First-principles data

r2SCAN predicts that La4IrAg (space group F-43m) has a unit-cell volume of 2849 Å³, a number of atoms in the cell of 96 and a volume per atom of 29.68 Å³.